Compound  Symmetry  Case  Functional  Remark  Result
Zr5Fe4Ir  P4/mmm  -  r2SCAN  -  Zr 4d PDOS at EF (states/eV/Zr atom) 0.43; Ir 5d PDOS at EF (states/eV/Ir atom) 0.49; Fe 3d PDOS at EF (states/eV/Fe atom) 0.86
Ta₂WAu  Cmmm, no. 65  -  r2SCAN  -  zz component of the Ta electric-field-gradient tensor in its principal axis system -11.5 ×10²¹ V/m²; magnitude of e²qQ/h at the Ta site 880 MHz; Ta NQR frequency ν_NQR (highest line) 188 MHz; zz component of the W electric-field-gradient tensor in its principal axis system 8.44 ×10²¹ V/m²
Hf₂Al₃Ge₃  P4̄m2, no. 115  -  r2SCAN  -  ΔHf -0.33 eV/atom
Ca₄La₂Sb₃O₂  I4/mmm, no. 139  -  r²SCAN+rVV10  -  shear modulus μ 37.3 GPa; tensile modulus 92.6 GPa; lateral contraction ratio ν 0.24; crystallographic density Dx 4.88 g/cm³; bulk modulus (K) 59.6 GPa; universal elastic anisotropy index 0.61
TaMo₃Fe₈  P3m1, no. 156  -  r2SCAN  -  Ta atomic magnetic moment μ(Ta) -0.24 μB
(110) Hf₂Ru surface  P4/mmm, no. 123  4.5 Å thick film  vdW-DF3-opt1  doubtful: it includes the strain energy of another functional's geometry  surface energy σ 2.00 J m⁻²
NaCO₂Br  C2/m, no. 12  -  r2SCAN  -  ΔHf -1.51 eV/atom
VCrNi₆  Pmm2, no. 25  -  r2SCAN  -  net magnetization 0.00 μB/atom
Gd₅In₃O  I4/mcm, no. 140  -  r2SCAN  -  d(log moment)/d(log volume) 0.06; bulk modulus (K) 58.7 GPa
perovskite CsCdF₃  -  electron carriers  HSE06 + spin-orbit coupling  -  maximum power factor divided by relaxation time at 300 K 2.7 ×10¹⁰ W/(m K² s); maximum power factor divided by relaxation time at 600 K 7.6 ×10¹⁰ W/(m K² s); maximum power factor divided by relaxation time at 900 K 14 ×10¹⁰ W/(m K² s)
Ni₂CuSi  I4/mmm, no. 139  -  r2SCAN  -  energy above the convex hull of competing phases 60 meV atom⁻¹; density of states at the Fermi energy 0.54 per eV per atom
Sc₂Ni₄Pd₂B  P4/mmm, no. 123  -  r2SCAN  -  Sc 3d PDOS at EF (states/eV/Sc atom) 0.25; Ni 3d PDOS at EF (states/eV/Ni atom) 0.64; Pd 4d PDOS at EF (states/eV/Pd atom) 0.17; B 2p PDOS at EF (states/eV/B atom) 0.60